## AsIn4P3 (No. 215)
DFT (PBEsol) results
unit-cell volume: 208.6 Å³
number of atoms in the cell: 8